Calculations on hexagonal As1 N2 Ti3 [P63/mmc] with r2SCAN yield a colour CIELAB (L*) of 84, a colour CIELAB (a*) of 3, a colour CIELAB (b*) of 3 and a colour CIELAB (C*) of 4.
With r2SCAN, we obtain for orthorhombic La3 O1 Pd1 [Pnma] a colour CIELAB (L*) of 79, a colour CIELAB (a*) of -1, a colour CIELAB (b*) of 16 and a colour CIELAB (C*) of 16.
With r2SCAN, we obtain for tetragonal Ca1 Pd2 Ti1 [P4/mmm] a colour CIELAB (L*) of 78, a colour CIELAB (a*) of 0.00, a colour CIELAB (b*) of 16 and a colour CIELAB (C*) of 16.
With r2SCAN, we obtain for hexagonal Al3 La3 Ru1 Sn2 [P-62m] a colour CIELAB (L*) of 76, a colour CIELAB (a*) of -1, a colour CIELAB (b*) of -1 and a colour CIELAB (C*) of 2.